At the AM05 level, hexagonal AlC<sub>2</sub>TeTi<sub>4</sub> (P-6m2) (using the Ti<sub>4</sub>AlC<sub>2</sub>Se cell parameters) shows a calculated VBM–CBM gap of 0.00 eV.

According to GLLB-SC, trigonal HgSe<sub>3</sub>Te<sub>3</sub>Zn<sub>5</sub> (P3m1) has a calculated VBM–CBM gap of 0.77 eV.